First-principles data

C$_{28}$H$_{24}$N$_2$S$_2$ in P$\bar{1}$, no. 2 by DFT-HSE06 → theoretical lowest direct bandgap 2.93 eV, theoretical energy gap including spin-orbit interaction 2.73 eV
Ga$_5$Al$_2$Sb$_7$ in I$\bar{4}$m2, no. 119, +1.2% uniaxial deformation along [001] by DFT-HSE06 → strain averaged over the two transverse directions -0.361 %
In$_2$SnSe$_3$ in P2$_1$/m, no. 11 by r²SCAN+rVV10 → B$_0$ 26 GPa
TlNbOBr$_4$ in C2, no. 5 by r²SCAN+rVV10 → effective mass of holes at 4° to the c-axis 0.32 m_0, hole eff. mass (4° from bc-plane normal) 1.5 m_0, hole mass along the b-axis 1.8 m_0
LaSF in P4/nmm by r²SCAN shifted to the HSE06 gap → ordinary index n$_o$ at 589 nm (E ⊥ c) 2.43, index of refraction for c-polarized light (589 nm) 2.26; vs measured: refractive index = 2.06 (tetragonal, PbFCl type, least principal value, immersion)
SnSi3O8 in P3 by DFT-PBEsol → volume 17.5 Å³ per atom
wolframite-type NiMoO4 in P2/c, Bi substituting for Ni, 1 in 4 by PBEsol+DMFT (remark: not the ground state) → max. long-lived d moment (PM state) 1.854 μ_B, largest instantaneous d-electron local moment 1.901 μ_B
La$_{10}$ThCoNiSb$_{11}$ in P1, no. 1 by DFT-r2SCAN (remark: with spin-orbit coupling) → E$_{hull}$ (compound itself excluded from the hull) 61 meV per atom